DFT results

With rev-vdW-DF2, we obtain for FeCl$_{2}$ [C2/m, #12] (remark: not the ground state) a unit-cell volume (Z = 2) of 124.0 Å³.
With DFT-r2SCAN, we obtain for RbCu$_{2}$F$_{5}$ [Pmc2$_{1}$, #26] a unit-cell volume (16 atoms) of 271.5 Å³.
Calculations on W$_{4}$Ni$_{5}$Pt$_{3}$ [P2, #3] with DFT-r2SCAN yield a unit cell volume (12 atoms) of 160.6 Å³.
Calculations on LiZnPS$_{4}$ [I-4, #82] with DFT-PBE yield a unit-cell volume (Z = 2) of 307.5 Å³ and a volume per atom of 21.97 Å³.